1. Cr3P (Pm-3n): r2SCAN volume-specific absorption cross-section σ_abs/V of a small sphere in H₂O (400–700 nm) 7.7 μm²/μm³, volume-specific absorption cross-section σ_abs/V of a small sphere in H₂O (700–1350 nm) 3.8 μm²/μm³